First-principles data

compound & space group & theory & result \\
\hline
trigonal ordered Ga$_{0.5}$Al$_{0.5}$Ge$_{0.5}$Si$_{0.5}$As & P3m1 & DFT-r2SCAN & lattice contribution to the thermal conductivity at room temperature, maximized over direction (Boltzmann equation, r2SCAN functional) 52.88 W/m-K \\
orthorhombic Mg$_2$AgF$_5$ & Cmcm & DFT-r2SCAN & lattice contribution to the thermal conductivity at room temperature, maximized over direction (Boltzmann equation, r2SCAN functional) 4.47 W/m-K \\
monoclinic Zn$_2$HgTe$_3$ & Cc & DFT-r2SCAN & lattice contribution to the thermal conductivity at room temperature, maximized over direction (Boltzmann equation, r2SCAN functional) 1.89 W/m-K; lattice thermal conductivity enhancement on isotopic purification at room temperature (r2SCAN) 0.8 % \\
SiAsS & P-1 & r²SCAN+rVV10 & lattice contribution to the thermal conductivity at room temperature, maximized over direction (Boltzmann equation, r2SCAN functional) 19.41 W/m-K \\
tetragonal BeZnGe$_2$N$_4$ & I$\bar{4}$ & DFT-r2SCAN & lattice contribution to the thermal conductivity at room temperature, maximized over direction (Boltzmann equation, r2SCAN functional) 57.75 W/m-K \\
MgZn2S3 & Cmc21 & DFT-r2SCAN & lattice contribution to the thermal conductivity at room temperature, maximized over direction (Boltzmann equation, r2SCAN functional) 16.81 W/m-K \\
chalcopyrite CdSiSb$_2$ & - & r²SCAN+rVV10 & lattice contribution to the thermal conductivity at room temperature, maximized over direction (Boltzmann equation, r2SCAN functional) 6.07 W/m-K \\
tetragonal Nd$_2$CaTe$_4$ & I$\bar{4}$2d & r²SCAN+rVV10 & lattice contribution to the thermal conductivity at room temperature, maximized over direction (Boltzmann equation, r2SCAN functional) 0.83 W/m-K \\